Calculated properties

rhombohedral MnVO3 [R-3], u: 5.8, double counting: following, kelvin: 600
functional: PBEsol+DMFT at 600 K with U = 5.8 eV
magnetic ions' share of the states at the poorer edge of the gap by DMFT, taken as 0 if there is no gap or a wide band sets it: 0.0 %

YNb3S6 [R32], temperature: 300
functional: Boltzmann equation in PET-MAD, on a structure that the potential relaxed and DFT didn't
share of the lattice thermal conductivity that is tunnelling between modes at 300 K by the Boltzmann equation in a learned potential: 1 %
share of the heat-carrying phonons' scattering that is by four-phonon collisions at 300 K by the Boltzmann equation in a learned potential: 6 %
free path beyond which half of the heat is carried at 300 K by the Boltzmann equation in a learned potential: 63.3 nm

cubic Co3RuAl4 [Im-3m]
functional: DFT (PBEsol)
bulk modulus: 200 GPa

rhombohedral FrLaS2 [R-3m]
functional: r2SCAN+rVV10
volume: 33 Å³/atom

triclinic CuSnF6 [P-1]
functional: r2SCAN meta-GGA
remark: the magnetic order is undecided
largest atomic moment: 0.80 μB
magnetisation: 0.00 T
lead of parallel spins over the best other order: 0.0 meV per magnetic atom

Ca2ZnN2 [I4/mmm]
functional: DFT-LDA
mean electron mass: 1.25 m_e

ThOsPO [P4/nmm]
functional: r2SCAN meta-GGA
density: 11.94 g/cm³
cohesive energy: 7.18 eV/atom
states at Fermi level: 0.56 per eV per atom

orthorhombic CaLuNi [Pmmn]
functional: r2SCAN, from the optical spectrum
plasma energy of the free electrons: 3.18 eV